Calculated properties

## YHfCu6 in Pmm2
r2SCAN results
Fermi-level density of states: 0.52 per eV per atom

## Mg₃Ni₂In₇ in Cmmm
r2SCAN results
nickel 3d occupation number per atom: 9.0
normalized first moment of the occupied Ni 3d projected density of states about E_F: -1.79 eV
indium 5s occupation number per atom: 1.3
normalized first moment of the occupied In 5s projected density of states about E_F: -5.52 eV
indium 5p occupation number per atom: 2.3
normalized first moment of the occupied In 5p projected density of states about E_F: -3.32 eV